We ran GFN1-xTB (tight binding) on Al2Ga2AsP2Sb (space group Pm) and found that its cell volume V is 185.4 Å³ and its number of formula units Z is 1.

When AlFe6Si (space group P4/mmm) is calculated with DFT (r2SCAN), the unit-cell volume is 94.38 Å³ and the number of formula units Z is 1.